Simulation summary

- CuInSe2 (space group I-42d): DFT-HSE06 calculated band gap with spin-orbit coupling 0.74 eV; vs expt.: band gap = 1.02 eV (chalcopyrite, approximate)
- Au₂PtMg₃ (space group P4/mmm): DFT-r2SCAN calculated band gap with spin-orbit coupling 0.00 eV
- AgIn₀.₆₃₃Al₀.₃₆₇O₂ (space group R3̄m), random solid solution: DFT-HSE06 calculated band gap with spin-orbit coupling 1.98 eV, least direct gap at the points calculated 4.35 eV, calculated gap bowing 0.27 eV
- Sn₃Yb₅ (space group P6₃/mcm): DFT-r2SCAN calculated band gap with spin-orbit coupling 0.00 eV